Computed values

1. Ni3Mn3Ga2 (Pmmm): MACE-MPA-0 (machine-learned potential) (remark: not the ground state; doubtful: it relaxed to a cell whose proportions differ from the given one's by over 8%) unit-cell volume 101.2 Å³, number of formula units Z 1
2. Si2CGe (I-42d): GGA-PBEsol unit-cell volume (16 atoms) 238.7 Å³, volume per atom 14.92 Å³
3. Mg6 Sr1 Y1 (P4/mmm): r²SCAN unit-cell volume 221.3 Å³, number of formula units Z 1
4. La1 O1 S2 Sc1 (P4/nmm): GGA-PBEsol unit-cell volume 196.2 Å³, number of atoms in the cell 10
5. alpha-NaCoO2: PET-MAD-S 1.6 (machine-learned potential) unit-cell volume (hexagonal axes, Z = 3) 111.4 Å³, volume per atom 9.283 Å³
6. Cr1 Sn2 (P6222): SevenNet-l3i5 (machine-learned potential) (remark: not the ground state) unit-cell volume (Z = 3) 188.1 Å³
7. Sb2 Zn1 (P43212): r²SCAN unit-cell volume 329.0 Å³, number of formula units Z 4
8. Co2 Pd1 Ru1 Si8 (Pmmm): GGA-PBEsol unit-cell volume (12 atoms) 165.3 Å³
9. As4 Be1 Cd1 Ge2 (I-4): PET-OMAD-S (machine-learned potential) unit-cell volume 355.3 Å³, number of atoms in the cell 16
10. Cs2BiHgI6 (Fm-3m): r2SCAN+rVV10 unit-cell volume 1826 Å³, number of formula units Z 4, volume per atom 45.64 Å³
11. Fe1 Mn1 P2 (Pmc21): r²SCAN unit-cell volume (Z = 2) 94.72 Å³
12. NaCl-type CaTe: PET-OMat-S (machine-learned potential) unit-cell volume (Z = 4) 262.1 Å³, volume per atom 32.77 Å³
13. Co2 Mn3 Ni1 (Cmmm): GGA-PBEsol unit-cell volume 136.6 Å³, number of formula units Z 2
14. Se1 Sn5 Te4 (I4/mmm): r2SCAN+rVV10 unit-cell volume 615.4 Å³, number of formula units Z 2
15. Ge1 O8 Si1 Sn2 (I-4): r²SCAN unit-cell volume 241.8 Å³, number of atoms in the cell 24
16. Mn3AuN (Pm-3m): r²SCAN unit-cell volume 64.80 Å³, number of formula units Z 1
17. Sc4 Zr1 (I4/m): r²SCAN unit-cell volume 244.0 Å³, number of formula units Z 2
18. In1 Sc2 Zn2 (P4/mbm): r²SCAN unit-cell volume (Z = 2) 192.8 Å³
19. fluorite-type CoSi2: LDA unit-cell volume (Z = 4) 147.7 Å³
20. Au3Ni4In2 (C2/m): PET-OMAD-S (machine-learned potential) unit-cell volume 260.7 Å³, number of formula units Z 2
21. Al6 Co1 Cu3 (P3m1): LAK unit-cell volume 145.1 Å³, number of formula units Z 1, volume per atom 14.51 Å³
22. Hf3Rh4Zn (P4/mmm): r²SCAN unit-cell volume 130.1 Å³, number of formula units Z 1, volume per atom 16.26 Å³
23. YMg2 (Fd-3m): r²SCAN unit-cell volume (24 atoms) 625.0 Å³, volume per atom 26.04 Å³
24. Co2 La3 (R-3): r²SCAN unit-cell volume (hexagonal axes) 1125 Å³, number of atoms in the cell 45